DFT results

## Mn₂Ga₃AlO₈ (No. 166), element: Al
harmonic phonons (r2SCAN+U, with PBEsol+U's Born charges) results
r2SCAN+U top-to-bottom frequency ratio of the first phonon gap (1 if gapless): 1.02
zero-point energy (r2SCAN+U): 70.7 meV atom⁻¹
S_vib (298 K, r2SCAN+U): 234 J/(mol K)
harmonic lattice specific heat at T = 298 K at the r²SCAN+U level: 260 J/(mol K)
average vibrational frequency of Al atoms (r2SCAN+U): 401 cm^-1
⟨F⟩_Al (r2SCAN+U): 284 N/m